Computed values

- Cu₂Ca₃O₅ (space group Immm): PBEsol unit cell volume 238.3 Å³, number of formula units Z 2, volume per atom 11.92 Å³
- CoNiSi (space group P63/mmc): PBEsol volume of the unit cell 62.85 Å³, number of atoms in the cell 6